Calculated properties

| formula | space group | system | functional | remark | result |
|---|---|---|---|---|---|
| cubic ordered Mg₀.₂₅Cd₀.₇₅S | P4̄3m | Cd vacancy | r²SCAN+rVV10 with HSE06 band edges | further charges may be stable | ε(+2/+4) − Ev 0.00 eV; Ec − ε(+2/+4) 2.70 eV; ε(-2/-1) − Ev 1.53 eV; Ec − ε(-2/-1) 1.16 eV |
| rock-salt SrS | Fm-3m | interstitial Sr | r²SCAN+rVV10 with HSE06 band edges | further charges may be stable | ε(+1/+2) − Ev 3.18 eV; Ec − ε(+1/+2) 0.27 eV |
| In6TeO12 | R-3 | Mg on In's site | HSE | - | ε(+1/+2) − Ev 0.73 eV; Ec − ε(+1/+2) 2.14 eV; ε(-1/+1) − Ev 1.01 eV; Ec − ε(-1/+1) 1.86 eV |
| La3CuGeS7 | P63 | Ge on La's site | r²SCAN with HSE06 band edges | - | ε(0/+1) − Ev 0.48 eV; Ec − ε(0/+1) 2.23 eV; ε(-1/0) − Ev 0.65 eV; Ec − ε(-1/0) 2.06 eV |
| Si₄N₂O₅ glass | - | Os-on-Si substitution, site average | HSE | this method failed its lab check in oxides; a learned potential made the glass; HSE06 spreads holes too much in silica | ε(0/+1) − Ev 1.52 eV; Ec − ε(0/+1) 3.93 eV; ε(-1/0) − Ev 3.06 eV; Ec − ε(-1/0) 2.40 eV; ε(-2/-1) − Ev 4.35 eV; Ec − ε(-2/-1) 1.10 eV |
| tetragonal ZnSiSb₂ | I4̄2d | P-on-Si substitution | r²SCAN+rVV10 with HSE06 band edges | - | ε(0/+1) − Ev 0.65 eV; Ec − ε(0/+1) 0.53 eV; ε(-1/0) − Ev 0.91 eV; Ec − ε(-1/0) 0.26 eV |
| hexagonal LiBaAs | P6̄m2 | Ge-on-As substitution | HSE | - | ε(+1/+2) − Ev 0.01 eV; Ec − ε(+1/+2) 1.22 eV; ε(0/+1) − Ev 0.17 eV; Ec − ε(0/+1) 1.05 eV; ε(-1/0) − Ev 0.65 eV; Ec − ε(-1/0) 0.58 eV |
| rhombohedral Y₃InO₆ | R3̄ | native In interstitial | HSE | - | ε(+1/+3) − Ev 3.33 eV; Ec − ε(+1/+3) 1.87 eV; ε(-1/+1) − Ev 3.64 eV; Ec − ε(-1/+1) 1.56 eV; ε(-2/-1) − Ev 4.20 eV; Ec − ε(-2/-1) 1.00 eV |
| alpha-Ga₄GeO₈ | - | Ga-on-Ge antisite defect | r²SCAN with HSE06 band edges | - | ε(-1/0) − Ev 1.33 eV; Ec − ε(-1/0) 2.91 eV |
| orthorhombic ScInTe₃ | Cmc2₁ | Mg-on-In substitution | HSE | - | ε(-1/0) − Ev 0.03 eV; Ec − ε(-1/0) 1.13 eV |
| tetragonal InPS₄ | I4̄ | S-on-In antisite defect | HSE | - | ε(+2/+3) − Ev 0.08 eV; Ec − ε(+2/+3) 3.42 eV; ε(+1/+2) − Ev 0.30 eV; Ec − ε(+1/+2) 3.20 eV; ε(0/+1) − Ev 0.95 eV; Ec − ε(0/+1) 2.55 eV |
| HgGa4P4Se | R3m | Se vacancy | HSE | further charges may be stable | ε(0/+2) − Ev 0.14 eV; Ec − ε(0/+2) 1.50 eV; ε(-2/0) − Ev 1.03 eV; Ec − ε(-2/0) 0.61 eV |